Computed values

According to DFT (r2SCAN), LiBiTe2 (P-3m1) has an electron effective mass m* of 0.19 m_0. According to DFT (r2SCAN), MnTi4N5 (R-3m) has a calculated density of 5.44 g/cc, an E_coh of 6.24 eV per atom and a DOS(EF) of 0.35 per eV per atom. According to DFT (r2SCAN), AgIrO2 (R-3m) has a mean atomic volume of 13 A^3/atom. According to DFT (PBEsol), NaInSe2 (R-3m) (under biaxial strain of -3.6% in the (0001) plane) has a Voigt–Reuss–Hill shear modulus of 28.93 GPa, a VRH Young's modulus of 73.44 GPa, an elastic tensor component C11 of 111.5 GPa, an elastic tensor component C12 of 39.20 GPa and an elastic tensor component C13 of 27.78 GPa. At the hybrid DFT (HSE06) level, Y2GeI2 (R-3m) shows a calculated bandgap of 0.6 eV. According to DFT (r2SCAN), YSn3As4 (R-3m) has a net magnetic moment μ of 0.0 μB per atom. At the PBE+D3(BJ) level, a sheet of TaWS4 (C2/m) (1 layer) shows a cleavage energy Ecl of 0.6 J m⁻². At the r2SCAN0 level, CsBF4 (I41/amd) shows a formation energy per atom of -3.4 eV per atom. Experimentally, CsBF4 (Pnma) has a formation enthalpy of -1887.8 kJ/mol (298 K).